- Ag2MnSnTe4 in Pmn21: r2SCAN+rVV10 E_above_hull 42 meV atom⁻¹, cohesive energy of the solid 3.14 eV/atom, crystal density 5.78 g/cc, formation energy E$_f$ calculated with spin–orbit coupling (SOC) -0.219 eV/atom
- Pb$_3$(XeF$_2$)$_{11}$(PF$_6$)$_6$ in C2/m, no. 12: r2SCAN+rVV10 E_above_hull 0.0 meV atom⁻¹, cohesive energy of the solid 2.99 eV/atom, crystal density 4.40 g/cc, formation energy E$_f$ calculated with spin–orbit coupling (SOC) -1.932 eV/atom
- SnSe in R3m, no. 160: r2SCAN+rVV10 E_above_hull 40 meV atom⁻¹, cohesive energy of the solid 3.52 eV/atom, crystal density 6.07 g/cc, formation energy E$_f$ calculated with spin–orbit coupling (SOC) -0.429 eV/atom; vs expt.: SnSe (Pnma): cohesive energy = 619 kJ/mol, or 3.21 eV per atom (heats of formation); SnSe (SOL-B): formation enthalpy = -22.6 kcal/mol (298 K); SnSe (orthorhombic distorted rock salt, Pnma): density = 6.18 g/cm³ (300 K)
- CsGdTe$_3$O$_8$ in R-3, no. 148: r²SCAN E_above_hull 0.0 meV atom⁻¹, cohesive energy of the solid 4.43 eV/atom, crystal density 5.81 g/cc, formation energy E$_f$ calculated with spin–orbit coupling (SOC) -1.782 eV/atom
- CsRbCuF6 in C2: r²SCAN E_above_hull 91 meV atom⁻¹, cohesive energy of the solid 3.30 eV/atom, crystal density 3.36 g/cc
- C$_{16}$H$_{32}$N$_6$NiO$_{14}$ in P-1, no. 2: r2SCAN+rVV10 E_above_hull 151 meV atom⁻¹, cohesive energy of the solid 4.50 eV/atom, crystal density 1.68 g/cc
- K$_2$LiTiAs$_2$ in Ibam, no. 72: r2SCAN+rVV10 E_above_hull 0.0 meV atom⁻¹, cohesive energy of the solid 3.26 eV/atom, crystal density 3.11 g/cc
- Sr$_2$EuFeO$_5$ in Fmmm, no. 69: r2SCAN+U E_above_hull 67 meV atom⁻¹, crystal density 6.01 g/cc
- TlHg$_2$MoF$_6$ in Immm, no. 71: r2SCAN+U E_above_hull 101 meV atom⁻¹, crystal density 6.32 g/cc, formation energy E$_f$ calculated with spin–orbit coupling (SOC) -1.941 eV/atom
- Li10ZnP4S16 in P1: r²SCAN E_above_hull 11 meV atom⁻¹, cohesive energy of the solid 3.52 eV/atom, crystal density 2.07 g/cc
- K4Ge(P2S6)2 in C2/c: r2SCAN+rVV10 E_above_hull 0.0 meV atom⁻¹, cohesive energy of the solid 3.60 eV/atom, crystal density 2.30 g/cc; vs expt.: K4Ge(P2S6)2 (monoclinic): density = 2.251 g/cm³ (single crystal, calculated from X-ray cell)
- Sr$_3$YCrO$_6$ in R-3c, no. 167: r2SCAN+U E_above_hull 0.0 meV atom⁻¹, crystal density 5.34 g/cc
- Hg$_3$CrO$_5$ in Pca2$_1$, no. 29: r2SCAN+U E_above_hull 5 meV atom⁻¹, crystal density 8.58 g/cc, formation energy E$_f$ calculated with spin–orbit coupling (SOC) -1.000 eV/atom
- C$_{10}$H$_8$Br$_2$Cl$_2$CuN$_2$ in P2$_1$/c, no. 14: r2SCAN+rVV10 E_above_hull 294 meV atom⁻¹, cohesive energy of the solid 4.70 eV/atom, crystal density 2.41 g/cc
- Ba$_2$Mn$_2$O$_5$ in Pbam, no. 55: r2SCAN+U E_above_hull 22 meV atom⁻¹, crystal density 6.08 g/cc
- C$_6$H$_6$N$_4$O$_3$Pb in P-1, no. 2: r2SCAN+rVV10 E_above_hull 235 meV atom⁻¹, cohesive energy of the solid 4.87 eV/atom, crystal density 3.16 g/cc, formation energy E$_f$ calculated with spin–orbit coupling (SOC) -0.294 eV/atom
- FrAuH$_3$ in I4/mmm, no. 139: r²SCAN E_above_hull 0.0 meV atom⁻¹, crystal density 7.07 g/cc, formation energy E$_f$ calculated with spin–orbit coupling (SOC) -0.241 eV/atom
- YbAcS$_3$ in Cmcm, no. 63: r²SCAN E_above_hull 8 meV atom⁻¹, cohesive energy of the solid 5.20 eV/atom, crystal density 6.56 g/cc, formation energy E$_f$ calculated with spin–orbit coupling (SOC) -2.329 eV/atom
- Cs$_2$KBi$_2$Cl$_9$ in P321, no. 150: r2SCAN+rVV10 E_above_hull 28 meV atom⁻¹, cohesive energy of the solid 3.14 eV/atom, crystal density 3.79 g/cc, formation energy E$_f$ calculated with spin–orbit coupling (SOC) -1.695 eV/atom
- K3TmSc2S6 in C2/m: r²SCAN (remark: 4f levels left out) E_above_hull 4 meV atom⁻¹, crystal density 3.32 g/cc
- CsHgCl$_3$ in P3$_2$, no. 145: r2SCAN+rVV10 E_above_hull 0.0 meV atom⁻¹, cohesive energy of the solid 2.59 eV/atom, crystal density 4.74 g/cc, formation energy E$_f$ calculated with spin–orbit coupling (SOC) -1.499 eV/atom
- YAm2TaO6 in P21/c: r²SCAN E_above_hull 0.0 meV atom⁻¹, cohesive energy of the solid 6.68 eV/atom, crystal density 10.1 g/cc, formation energy E$_f$ calculated with spin–orbit coupling (SOC) -3.286 eV/atom
- Li$_3$Fe$_3$O$_8$ in C2/m, no. 12: r2SCAN+U E_above_hull 101 meV atom⁻¹, crystal density 3.84 g/cc
- Rb6AuBr3Cl2 in C2/m: r2SCAN+rVV10 E_above_hull 27 meV atom⁻¹, cohesive energy of the solid 3.09 eV/atom, crystal density 3.68 g/cc, formation energy E$_f$ calculated with spin–orbit coupling (SOC) -1.756 eV/atom
- CsAcSnSe$_3$ in P2$_1$/m, no. 11: r2SCAN+rVV10 E_above_hull 42 meV atom⁻¹, cohesive energy of the solid 4.22 eV/atom, crystal density 5.12 g/cc, formation energy E$_f$ calculated with spin–orbit coupling (SOC) -1.515 eV/atom
- Mo$_2$O$_2$(PO$_4$)(P$_2$O$_7$) in P-1, no. 2: r2SCAN+U E_above_hull 3 meV atom⁻¹, crystal density 3.16 g/cc
- SrTbCuTe$_3$ in Cmcm, no. 63: r2SCAN+rVV10 (remark: 4f levels left out) E_above_hull 0.0 meV atom⁻¹, crystal density 6.52 g/cc, formation energy E$_f$ calculated with spin–orbit coupling (SOC) -1.406 eV/atom
- Ga$_3$HfCl$_7$ in Cm, no. 8: r2SCAN+rVV10 E_above_hull 83 meV atom⁻¹, cohesive energy of the solid 3.69 eV/atom, crystal density 3.59 g/cc, formation energy E$_f$ calculated with spin–orbit coupling (SOC) -1.415 eV/atom
- MgHg3Cl8 in R-3m: r2SCAN+rVV10 E_above_hull 32 meV atom⁻¹, cohesive energy of the solid 2.37 eV/atom, crystal density 5.09 g/cc, formation energy E$_f$ calculated with spin–orbit coupling (SOC) -1.150 eV/atom
- Sr$_2$NpHfO$_6$ in C2/m, no. 12: r²SCAN E_above_hull 27 meV atom⁻¹, cohesive energy of the solid 6.65 eV/atom, crystal density 7.69 g/cc, formation energy E$_f$ calculated with spin–orbit coupling (SOC) -3.502 eV/atom
- FrZnVP6O18 in P1: r2SCAN+U E_above_hull 0.0 meV atom⁻¹, crystal density 3.34 g/cc, formation energy E$_f$ calculated with spin–orbit coupling (SOC) -2.435 eV/atom
- Mg$_2$FeTeO$_6$ in P1, no. 1: r2SCAN+U E_above_hull 61 meV atom⁻¹, crystal density 5.03 g/cc, formation energy E$_f$ calculated with spin–orbit coupling (SOC) -2.072 eV/atom